Q: What does r²SCAN+rVV10 give for SiTeO$_{5}$ (space group P2$_{1}$, monoclinic)?
A: The unit cell volume (14 atoms) is 180.0 Å³.

Task: estimate the r2SCAN meta-GGA result for LaRh$_{2}$Zn$_{4}$ (space group I4/mmm, tetragonal).
Answer: unit cell volume (14 atoms) 228.3 Å³ and volume per atom 16.31 Å³